DFT results

- CaPtAl in Pnma, No. 62: r²SCAN volume of the conventional unit cell 238.8 Å³, number of atoms in the cell 12
- RuCo2IrSi8 in R3m: GGA-PBE volume of the conventional unit cell (hexagonal axes) 506.7 Å³, number of formula units Z 3
- SrGeF6 in R-3: LDA (remark: doubtful: it relaxed to a cell whose proportions differ from the given one's by over 8%) volume of the conventional unit cell (hexagonal axes, Z = 3) 306.3 Å³
- delta-MoN in P63mc: HSE volume of the conventional unit cell 157.3 Å³, number of formula units Z 8
- BeMnS2 in R3m, No. 160: r²SCAN volume of the conventional unit cell (hexagonal axes, 12 atoms) 210.2 Å³, volume per atom 17.52 Å³
- Ni2FeCo in I-4m2, No. 119: LDA volume of the conventional unit cell (Z = 2) 81.54 Å³
- Cs2AgBiCl6 double perovskite in Fm-3m: B3LYP volume of the conventional unit cell 1366 Å³, number of atoms in the cell 40
- FeCo5Si2 in P4/mmm: r²SCAN volume of the conventional unit cell (Z = 1) 85.76 Å³, volume per atom 10.72 Å³
- r-boron nitride in R3m, No. 160: LDA volume of the conventional unit cell (hexagonal axes, 6 atoms) 50.97 Å³
- Cs2TaBr6 in P-3m1, No. 164: r²SCAN volume of the conventional unit cell (9 atoms) 316.7 Å³
- Cd2HgSTe2 in I-4m2, No. 119: Stillinger-Weber (force field) volume of the conventional unit cell 367.5 Å³, number of formula units Z 2
- Ag2GeS2Te in Cmc21: PBEsol+D3(BJ) volume of the conventional unit cell 564.2 Å³, number of formula units Z 4
- C2H5F6N2As in P21/c, No. 14: PET-MAD-S 1.6+D3(BJ) (machine-learned potential) volume of the conventional unit cell 654.4 Å³, number of atoms in the cell 64
- Cs2LiFe(CN)6 in Fm-3m, No. 225: r²SCAN volume of the conventional unit cell (Z = 4) 1167 Å³, volume per atom 18.24 Å³
- Ca18HfSn11O42 in P1: r²SCAN volume of the conventional unit cell (Z = 1) 939.6 Å³, volume per atom 13.05 Å³
- Mg2TiSn3O10 in Cm: rigid-ion Morse (force field) volume of the conventional unit cell (Z = 2) 404.5 Å³